| Formula | Symmetry | Theory | Density ρ [g cm⁻³] | ⟨d_NN⟩ [angstrom] | a [angstrom] | Bi-site bond length averaged over the 6 nearest neighbours [angstrom] |
|---|---|---|---|---|---|---|
| Rb2LiBiF6 | Fm-3m | HSE06 hybrid DFT | 4.959 | 2.330 | 8.754 | 2.255 |